Computed values

- cadmium iridium oxide (CdIr2O6) in No. 162: r2SCAN shifted to the HSE06 gap computed onset above band gap 0.06 eV, onset of direct absorption at 10 per μm 1.36 eV, direct absorption at 589 nm 73 per μm, efficiency of an ideal solar cell 0.5 μm thick by direct absorption 31.8 %
- C13H14CuN4O2S in P-1: r2SCAN+rVV10 shifted to the HSE06 gap computed onset above band gap 0.24 eV, onset of direct absorption at 10 per μm 2.87 eV, direct absorption at 589 nm 0.00 per μm, efficiency of an ideal solar cell 0.5 μm thick by direct absorption 13.7 %
- KPbFe2Cl8 in P1: r2SCAN+U+rVV10 shifted to the HSE06 gap computed onset above band gap 0.08 eV, onset of direct absorption at 10 per μm 3.22 eV, direct absorption at 589 nm 0.013 per μm, efficiency of an ideal solar cell 0.5 μm thick by direct absorption 7.5 %
- Tl2BeSiTe4 in No. 121: r2SCAN shifted to the HSE06 gap with spin–orbit coupling computed onset above band gap 0.46 eV, onset of direct absorption at 10 per μm 1.79 eV, direct absorption at 589 nm 15 per μm, efficiency of an ideal solar cell 0.5 μm thick by direct absorption 11.8 %
- titanium niobium oxide (TiNbO4) in No. 14: r2SCAN+U shifted to the HSE06 gap computed onset above band gap 0.34 eV, onset of direct absorption at 10 per μm 2.13 eV, direct absorption at 589 nm 8.4 per μm, efficiency of an ideal solar cell 0.5 μm thick by direct absorption 20.7 %
- C12H36I4O6S6Zn in No. 148: r2SCAN+rVV10 shifted to the HSE06 gap computed onset above band gap 0.00 eV, onset of direct absorption at 10 per μm 2.49 eV, direct absorption at 589 nm 0.00 per μm
- CrGe2Br6 in No. 12: r2SCAN+U+rVV10 shifted to the HSE06 gap computed onset above band gap 1.10 eV, onset of direct absorption at 10 per μm 4.74 eV, direct absorption at 589 nm 0.00 per μm, efficiency of an ideal solar cell 0.5 μm thick by direct absorption 1.4 %
- Tl2GaAlS4 in I-4: r2SCAN shifted to the HSE06 gap with spin–orbit coupling computed onset above band gap 0.43 eV, onset of direct absorption at 10 per μm 3.43 eV, direct absorption at 589 nm 0.00 per μm, efficiency of an ideal solar cell 0.5 μm thick by direct absorption 5.4 %
- GdAgSeS in No. 4: r2SCAN shifted to the HSE06 gap computed onset above band gap 0.52 eV, onset of direct absorption at 10 per μm 2.88 eV, direct absorption at 589 nm 0.054 per μm, efficiency of an ideal solar cell 0.5 μm thick by direct absorption 10.7 %
- potassium mercury neptunium chloride (K2HgNpCl6) in No. 146: r2SCAN+rVV10 shifted to the HSE06 gap computed onset above band gap 0.05 eV, onset of direct absorption at 10 per μm 3.75 eV, direct absorption at 589 nm 0.00 per μm, efficiency of an ideal solar cell 0.5 μm thick by direct absorption 6.9 %